Calculated properties

| crystal | symmetry | functional | result |
|---|---|---|---|
| hexagonal Tc3Ni intermetallic | P6_3/mmc | r2SCAN | cell volume V (8 atoms) 105.4 Å³; volume per atom 13.17 Å³ |
| monoclinic LaBrI2 | P2_1/m | r2SCAN+D3(BJ) | unit cell volume 290.1 Å³; number of formula units Z 2 |